At the DFT-r2SCAN level, YFe6Zn6 in Immm shows a states at the Fermi level of 0.63 per eV per atom.
According to r²SCAN with HSE06 band edges, a C$_\text{N}$ center in Hf$_2$N$_2$S in Immm has a transition level above valence band (+3/-1) of 0.68 eV and a transition level below conduction band (+3/-1) of 2.52 eV.
According to r²SCAN with HSE06 band edges, a Nb$_\text{Ti}$ center in Ti$_3$Y$_4$GeO$_{14}$ in R$\bar{3}$m has a transition level above valence band (0/-1) of 3.85 eV and a transition level below conduction band (0/-1) of 0.64 eV.
At the DFT-r2SCAN level, Cu$_2$Ag$_2$TeO$_6$ in C2/m (T = 300 K) shows a median free path (heat carriers) of 16 nm, a median speed (heat carriers) of 2.6 km/s and a median lifetime (heat carriers) of 5.3 ps.
At the DFT-r2SCAN level, Rh$_8$Ni in I4/mmm shows a formation energy of 0.03 eV/atom.
At the HISS level, Al$_3$Ni in Pmmm (remark: doubtful) shows a mean Fermi velocity of 8.974 10⁵ m/s.
According to DFT-r2SCAN, sulvanite-type TaCu$_3$S$_4$ in P$\bar{4}$3m has an energy above hull of 0.0 meV/atom, a cohesive energy of 4.65 eV/atom, a density of 5.01 g/cm³ and a formation energy with spin-orbit coupling of -0.720 eV/atom.
According to DFT-r2SCAN, RuSrTeO$_6$ in P312 has an electron effective mass of 25.00 m_e.
At the DFT (LDA) level, RuRbF$_6$ in R$\bar{3}$m (remark: doubtful: it includes the strain energy of another functional's geometry) shows a formation energy of -2.30 eV/atom.
According to DFT-HSE06, Ba3Sr in Cmmm has a lowest optical phonon at the zone centre (negative if imaginary) of 16.88 cm⁻¹.
According to DFT-r2SCAN, CaSrH$_4$ in Pnma has a formation energy of -0.65 eV/atom.
According to DFT-r2SCAN, ZnZr$_4$GeC$_2$ in P$\bar{6}$m2 has a mean Bader basin volume (Zr) of 14.0 Å³, a mean Bader basin volume (Zn) of 24.8 Å³, a mean Bader basin volume (Ge) of 24.5 Å³ and a mean Bader basin volume (C) of 14.7 Å³.
According to r²SCAN+U, Mn$_2$ZnBaF$_8$ in P2/m has an elastic constant (C11) of 51.6 GPa, an elastic constant (C12) of 47.9 GPa, an elastic constant (C13) of 42.3 GPa, an elastic constant (C22) of 129 GPa, an elastic constant (C23) of 41.5 GPa and an elastic constant (C33) of 85.3 GPa.
According to DFT-r2SCAN, Ba$_4$N$_{12}$Te in R$\bar{3}$ has a field gradient Vzz (Te) of 6.02 ×10²¹ V/m² and a field gradient's asymmetry (Te) of 0.00.
According to PBEsol+DMFT, an Al$_\text{Fe}$ center in ε-Fe$_3$Ge (1 out of 18) has a largest lasting moment of a d shell in the paramagnet of 1.498 μB and a largest instantaneous moment of a d shell of 2.175 μB.
According to r²SCAN+D4, Al2SSe2 in I41md has a theoretical widest gap near the Fermi level of 3.098 eV and a theoretical gap between filled and empty levels of 3.098 eV.